## Pt3P2 (Cm)
the learned potential PET-MAD, at its own relaxed structure and not DFT's results
equilibrium volume predicted by a machine-learned interatomic potential: 16.90 Å³/atom
ML-potential energy of formation for structures optimised with the same potential: -0.294 eV atom⁻¹
formation energy with respect to competing phases, with relaxations and energies from the same ML interatomic potential: 247 meV per atom